Q: What does HSE06 hybrid DFT give for AlB4NP4 in R3m (at 10 GPa)?
A: The theoretical E<sub>gap</sub> is 0.00 eV.